Computed values

compound  space group  case  method  TC^MFA (linear response) [K]
Mn2Ni4GaGe  R-3m, no. 166  transition: Curie  PBE linear response, mean field  479
TiVF6  R-3, no. 148  transition: Curie  r²SCAN linear response, mean field  376
Mn3Se4  C2/m, no. 12  transition: Curie  r²SCAN linear response, mean field  688
CdFe2Se4  I-4, no. 82  transition: Curie  r²SCAN linear response, mean field  1290
NiOsO4  P2/c, no. 13  transition: Curie  r²SCAN linear response, mean field  702
Sr2CrRuO6  Cmc2_1, no. 36  transition: Curie  PBE+U linear response, mean field  882